CRuTi (P-62m) was studied in DFT-r2SCAN, where its g(EF) equals 0.60 per eV per atom.
An O monovacancy in CsNaO3Ti (Cmcm) (site 8e at 0.29 0 0, in the growth that favours it most) was studied in r2SCAN with HSE06 band edges (remark: further charges may be stable), where its defect formation enthalpy with the Fermi energy at midgap equals -0.42 eV.
Pm-3m LuMg(110) on P63/mmc SrIn2P2(0001), fit 2 was studied in r2SCAN+rVV10, where its minimum atom–atom distance between film and substrate equals 2.76 angstrom and its dipole potential step across the interface equals -0.470 eV.
As measured, unstrained CrLaO3 (orthorhombic, Pnma) has an optical gap of 3.4 eV (optical measurement). rhombohedral CrLaO3 (-3% biaxial strain in the (10-10) plane) was studied in mBJ, where its computed min. direct gap equals 3.037 eV.